First-principles data

At the r²SCAN+rVV10 level, ordered In0.75Ga0.25S (space group P2_1/m) shows a cell volume of 368.6 Å³ and a number of atoms in the cell of 16.
According to GGA-PBEsol, AgGaS2 (space group Pmn2_1) has a unit cell volume (Z = 2) of 171.8 Å³ and a volume per atom of 21.48 Å³.
According to GGA-PBEsol, K2PbSnO4 (space group P-6m2) has a cell volume (Z = 1) of 159.0 Å³.
According to r²SCAN+rVV10, Cd2PoTe (space group I-42d) has a volume of the conventional unit cell (Z = 4) of 577.6 Å³.
According to MACE-MPA-0 (machine-learned potential), AlNi2Sc (space group P6_3/mmc) has a unit cell volume of 117.5 Å³ and a number of formula units Z of 2.
According to r²SCAN, Al3Ru4Sc2 (space group P-3m1) has a unit cell volume of 135.5 Å³, a number of atoms in the cell of 9 and a volume per atom of 15.05 Å³.
According to OFR2, CoW (space group P4/mmm) has a unit cell volume (2 atoms) of 25.45 Å³.
At the PET-OMat-S (machine-learned potential) level, rock-salt AlSb (space group Fm-3m) shows a volume of the conventional unit cell (8 atoms) of 190.0 Å³.
According to r²SCAN, AuNaSn (space group Pnma) has a volume of the conventional unit cell (12 atoms) of 279.0 Å³ and a volume per atom of 23.25 Å³.
At the r²SCANh level, FO3V2 (space group Amm2) shows a conventional cell volume (Z = 2) of 123.2 Å³.
At the r²SCAN+rVV10 level, CdO2Sn (space group P4mm) shows a unit cell volume (Z = 3) of 206.1 Å³ and a volume per atom of 17.18 Å³.
At the GGA-PBEsol level, InLaSe2 (space group Pmn2_1) shows a volume of the conventional unit cell of 206.7 Å³ and a number of formula units Z of 2.